First-principles data

## Rb6Te2O3F2 (space group P3m1, trigonal)
r²SCAN results
ρ: 3.87 g cm⁻³
signed distance to the hull of all other phases (positive above): 57 meV per atom
cohesive energy (E_coh): 3.35 eV atom⁻¹

## HfTi3N4 (space group Pm-3m)
PET-OMAD-S (machine-learned potential) results
formation enthalpy: -1.93 eV atom⁻¹